Computed values

* Ni3RhZn4 (space group Pmmm): r2SCAN energy above the ground-state hull 3 meV atom⁻¹, cohesive energy 3.47 eV/atom, density of states at the Fermi level 0.26 per eV per atom, bare electronic specific heat coefficient γ 4.80 mJ/(mol K²), crystal density 9.31 g cm⁻³
* CoInIrSc (space group I-4m2): PBEsol+DMFT Sommerfeld coefficient γ 4.468 mJ/(mol K²)